First-principles data

Formula; Space group; Functional; Formation energy from the elements [eV atom⁻¹]
orthorhombic La8Al2Sn; No. 71; r2SCAN meta-GGA; -0.30